Calculated properties

According to r2SCAN+rVV10 with HSE06 band edges, cadmium sulfide (101̄0) (P6₃mc) on a barium tungstate (101) (I4₁/a) substrate has a valence offset (film less substrate) of 1.62 eV and a conduction offset (film less substrate) of -2.41 eV. At the r2SCAN+rVV10 with HSE06 band edges level, Ima2 Sr2In2O5(100) on P3121 Te(10-10) shows a valence offset (film less substrate) of -1.89 eV and a conduction offset (film less substrate) of -0.00562 eV. According to r2SCAN+rVV10 with HSE06 band edges, Hf₂N₂S(0001) (P3̄m1) on a magnesium oxide (100) (Fm3̄m) substrate has a valence offset (film less substrate) of 1.71 eV and a conduction offset (film less substrate) of -3.23 eV. According to r2SCAN+rVV10 with HSE06 band edges, magnesium bromide (0001) (P3̄m1) on a barium zincate (101̄0) (P3₁21) substrate has a valence offset (film less substrate) of -2.27 eV and a conduction offset (film less substrate) of -0.794 eV. According to r2SCAN+rVV10 with HSE06 band edges, P63/mmc BN(0001) on R-3c Ga2O3(0001) has a valence offset (film less substrate) of -0.0412 eV and a conduction offset (film less substrate) of 0.841 eV. At the r2SCAN+rVV10 with dielectric-dependent hybrid r2SCAN band edges level, aluminum arsenide (110) (F4̄3m) on a zinc tin arsenide (110) (I4̄2d) substrate, lattice match 4 (remark: this method missed its lab check) shows a valence offset (film less substrate) of -0.85 eV and a conduction offset (film less substrate) of 0.77 eV. According to r2SCAN+rVV10 with dielectric-dependent hybrid r2SCAN band edges, silver indium telluride (001) (I4̄2d) on an indium antimonide (100) (F4̄3m) substrate, lattice match 2 (remark: not checked against measurements) has a valence offset (film less substrate) of -0.20 eV and a conduction offset (film less substrate) of 0.65 eV. According to r2SCAN+rVV10 with HSE06 band edges, zinc oxide (0001)A (P6₃mc) on a molybdenum diselenide (0001) (P6₃/mmc) substrate has a valence offset (film less substrate) of -0.367 eV and a conduction offset (film less substrate) of 0.754 eV. At the r2SCAN+rVV10 with HSE06 band edges level, Ca₂AsI(0001) (R3̄m) on a silicon(111) (Fd3̄m) substrate shows a valence offset (film less substrate) of -0.281 eV and a conduction offset (film less substrate) of 0.707 eV. According to r2SCAN+rVV10 with HSE06 band edges, P2/c YTaO4(11-1) on Pn-3m SiC2N4(100) has a valence offset (film less substrate) of -1.10 eV and a conduction offset (film less substrate) of -1.03 eV. According to r2SCAN+rVV10 with HSE06 band edges, Cu₂SiSe₃(010) (Cc) on a strontium metaniobate (010) (P2₁/c) substrate has a valence offset (film less substrate) of 3.09 eV and a conduction offset (film less substrate) of -0.00870 eV. At the r2SCAN+rVV10 with HSE06 band edges level, lutetium phosphate (100) (I4₁/amd) on a titanium dioxide (110) (P4₂/mnm) substrate shows a valence offset (film less substrate) of -1.24 eV and a conduction offset (film less substrate) of 3.68 eV. According to r2SCAN+rVV10 with HSE06 band edges, Fm-3m MgO(100) on C2/m Ga2O3(100) has a valence offset (film less substrate) of 0.508 eV and a conduction offset (film less substrate) of 3.03 eV. According to r2SCAN+rVV10 with HSE06 band edges, dicalcium silicide (001) (Pnma) on a lanthanum fluorosulfide (001) (P4/nmm) substrate has a valence offset (film less substrate) of 2.63 eV and a conduction offset (film less substrate) of 0.96 eV. According to r2SCAN+rVV10 with HSE06 band edges, germanium dioxide (101̄0) (P3₁21) on a ScAl₃N₄(010) (Cm) [wurtzite (11-20)] substrate has a valence offset (film less substrate) of -1.35 eV and a conduction offset (film less substrate) of -0.962 eV. At the r2SCAN+rVV10 with dielectric-dependent hybrid r2SCAN band edges level, P-4m2 AlInP2(112) [zincblende (110)] on F-43m BeTe(110) (remark: not checked against measurements) shows a valence offset (film less substrate) of -0.35 eV and a conduction offset (film less substrate) of -0.70 eV. According to r2SCAN+rVV10 with HSE06 band edges, scandium phosphate (110) (I4₁/amd) on an yttrium disilicate (110) (C2/m) substrate has a valence offset (film less substrate) of -0.80 eV and a conduction offset (film less substrate) of -0.71 eV. According to r2SCAN+rVV10 with HSE06 band edges, aluminum antimonide (100) (F4̄3m) on a BaMg₂As₂(101̄1) (P3̄m1) substrate has a valence offset (film less substrate) of 0.538 eV and a conduction offset (film less substrate) of 0.518 eV. According to r2SCAN+rVV10 with HSE06 band edges, hafnium trisulfide (001) (P2₁/m) on a magnesium boron nitride (101̄0) (P6₃/mmc) substrate has a valence offset (film less substrate) of -1.16 eV and a conduction offset (film less substrate) of -1.80 eV. According to r2SCAN+rVV10 with HSE06 band edges, HgCdTe₂(001) (P4̄m2) [zincblende (100)] on an InGaSb₂(001) (P4̄m2) [zincblende (100)] substrate, lattice match 2 (remark: not checked against measurements) has a valence offset (film less substrate) of -0.37 eV and a conduction offset (film less substrate) of -0.05 eV. According to r2SCAN+rVV10 with HSE06 band edges, argon(110) (Fm3̄m) on a magnesium germanide (110) (Fm3̄m) substrate has a valence offset (film less substrate) of -6.98 eV and a conduction offset (film less substrate) of 3.01 eV. At the r2SCAN+rVV10 with HSE06 band edges level, calcium metaborate (101) (Pbcn) on a CdZnTe₂(100) (P4̄m2) [zincblende (110)] substrate shows a valence offset (film less substrate) of -3.89 eV and a conduction offset (film less substrate) of 1.80 eV. At the r2SCAN+rVV10 with HSE06 band edges level, barium zirconate (110) (Pm3̄m) on a copper indium diselenide (110) (I4̄2d) substrate shows a valence offset (film less substrate) of -2.55 eV and a conduction offset (film less substrate) of 1.39 eV. At the r2SCAN+rVV10 with HSE06 band edges level, lithium zinc phosphide (110) (F4̄3m) on a barium stannate (110) (Pm3̄m) substrate shows a valence offset (film less substrate) of 3.01 eV and a conduction offset (film less substrate) of 2.28 eV. At the r2SCAN+rVV10 with HSE06 band edges level, barium fluoride (110) (Fm3̄m) on a cadmium sulfide (110) (F4̄3m) substrate shows a valence offset (film less substrate) of -3.54 eV and a conduction offset (film less substrate) of 3.18 eV. According to r2SCAN+rVV10 with HSE06 band edges, cadmium sulfide (110) (F4̄3m) on a SrGd₂O₄(001) (Pnma) substrate (remark: 4f levels left out) has a valence offset (film less substrate) of 0.46 eV and a conduction offset (film less substrate) of -2.52 eV. According to r2SCAN+rVV10 with HSE06 band edges, potassium hexachloroplatinate (110) (Fm3̄m) on a cadmium telluride (110) (F4̄3m) substrate has a valence offset (film less substrate) of -2.78 eV and a conduction offset (film less substrate) of -1.15 eV. According to r2SCAN+rVV10 with HSE06 band edges, silver bromide (100) (Fm3̄m) on a barium telluride (100) (Fm3̄m) substrate has a valence offset (film less substrate) of -0.433 eV and a conduction offset (film less substrate) of -0.532 eV. According to r2SCAN+rVV10 with HSE06 band edges, gallium selenide (0001) (P6̄m2) on a potassium arsenide (0001) (P6₃/mmc) substrate has a valence offset (film less substrate) of -1.17 eV and a conduction offset (film less substrate) of -0.12 eV. At the r2SCAN+rVV10 with HSE06 band edges level, AgScSe₂(101̄0) (P3̄m1) on a copper indium sulfide (101) (I4̄2d) substrate shows a valence offset (film less substrate) of -0.129 eV and a conduction offset (film less substrate) of 0.0336 eV. According to r2SCAN+rVV10 with HSE06 band edges, strontium pyrotantalate (010) (Cmcm) on a magnesium germanide (110) (Fm3̄m) substrate has a valence offset (film less substrate) of -4.17 eV and a conduction offset (film less substrate) of -0.23 eV. At the r2SCAN+rVV10 with HSE06 band edges level, gallium(III) selenide (010) (Cc) on a copper gallium sulfide (110) (I4̄2d) substrate shows a valence offset (film less substrate) of -0.374 eV and a conduction offset (film less substrate) of -0.502 eV.